Simulation summary

Task: estimate the r2SCAN result for monoclinic strontium ferrate(VI) (SrFeO4) (space group P2_1/c).
Answer: net magnetic moment 0.00 μB per formula unit